{"compound": "Zr4TiBi", "space_group": "C2/c, No. 15", "method": "r²SCAN", "unit cell volume (24 atoms) [Å³]": 553.9, "volume per atom [Å³]": 23.08}
{"compound": "Na5LiF6", "space_group": "P-3m1", "method": "SevenNet-0 (machine-learned potential)", "unit cell volume (12 atoms) [Å³]": 145.8, "volume per atom [Å³]": 12.15}
{"compound": "AcTaO4", "space_group": "Pnma, No. 62", "method": "r²SCAN+rVV10", "unit cell volume [Å³]": 343.9, "number of atoms in the cell": 24, "volume per atom [Å³]": 14.33}
{"compound": "TaNi2Pd", "space_group": "Pmmn, No. 59", "method": "GGA-PBEsol", "unit cell volume [Å³]": 103.7, "number of atoms in the cell": 8}
{"compound": "Rh2Sn3Si", "space_group": "Fmm2, No. 42", "method": "r²SCAN", "unit cell volume [Å³]": 440.2, "number of formula units Z": 4, "volume per atom [Å³]": 18.34}
{"compound": "RuPdSi2", "space_group": "P21, No. 4", "method": "GGA-PBEsol", "unit cell volume (8 atoms) [Å³]": 105.0}
{"compound": "copper(I) aluminate", "space_group": "Pna21, No. 33", "method": "optPBE-vdW", "unit cell volume [Å³]": 184.0, "number of formula units Z": 4}
{"compound": "Ga2Se5", "space_group": "C2/m, No. 12", "method": "HSE06+D3", "unit cell volume (14 atoms) [Å³]": 362.9}
{"compound": "RuPtNi4Si6", "space_group": "I-42m, No. 121", "method": "PET-OMat-S (machine-learned potential)", "unit cell volume (Z = 2) [Å³]": 329.6, "volume per atom [Å³]": 13.73}
{"compound": "Sb2STe2", "space_group": "R-3m, No. 166", "method": "r²SCAN+rVV10", "unit cell volume (hexagonal axes, Z = 3) [Å³]": 449.1, "volume per atom [Å³]": 29.94}
{"compound": "ScBi3O6", "space_group": "P21/c", "method": "SevenNet-l3i5 (machine-learned potential)", "unit cell volume [Å³]": 298.2, "number of atoms in the cell": 20}
{"compound": "Cd4Zn2TeS5", "space_group": "C2", "method": "Stillinger-Weber (force field)", "unit cell volume [Å³]": 588.3, "number of atoms in the cell": 24}
{"compound": "ordered ZnS0.25Se0.5Te0.25", "space_group": "P3m1, No. 156", "method": "GGA-PBEsol", "unit cell volume (16 atoms) [Å³]": 366.9, "volume per atom [Å³]": 22.93}
{"compound": "VRhSb", "space_group": "F-43m, No. 216", "method": "TM", "unit cell volume (12 atoms) [Å³]": 217.7, "volume per atom [Å³]": 18.15}
{"compound": "ordered Zr0.5Ti0.5Se2", "space_group": "P-4m2, No. 115", "method": "GGA-PBE", "unit cell volume (6 atoms) [Å³]": 137.8, "volume per atom [Å³]": 22.97}
{"compound": "MgZnGeO4", "space_group": "Imma, No. 74", "method": "WC", "unit cell volume [Å³]": 294.1, "number of atoms in the cell": 28}
{"compound": "Hf2TeS3", "space_group": "C2/m", "method": "r²SCAN+rVV10", "unit cell volume [Å³]": 604.6, "number of atoms in the cell": 24}
{"compound": "Mg2TiB4", "space_group": "R-3m, No. 166", "method": "r²SCAN", "unit cell volume (hexagonal axes, Z = 3) [Å³]": 226.4}
{"compound": "Ta3VSe6", "space_group": "P6322, No. 182", "method": "r²SCAN", "unit cell volume [Å³]": 403.6, "number of atoms in the cell": 20}
{"compound": "MoTiC2", "space_group": "P-3m1, No. 164", "method": "GGA-PBE", "unit cell volume (4 atoms) [Å³]": 43.07, "volume per atom [Å³]": 10.77}
{"compound": "Sr2YFeO6", "space_group": "Fm-3m, No. 225", "method": "MACE-MPA-0 (machine-learned potential)", "remark": "not the ground state", "unit cell volume (Z = 4) [Å³]": 544.6}
{"compound": "NiAg", "space_group": "R-3m, No. 166", "method": "GGA-PBE", "unit cell volume (hexagonal axes, 6 atoms) [Å³]": 86.30, "volume per atom [Å³]": 14.38}
{"compound": "OsVF6", "space_group": "P-1, No. 2", "method": "r²SCAN+U", "unit cell volume [Å³]": 101.0, "number of atoms in the cell": 8}
{"compound": "GaS", "space_group": "R-3m", "method": "r²SCAN+D4", "unit cell volume (hexagonal axes, Z = 6) [Å³]": 259.8, "volume per atom [Å³]": 21.65}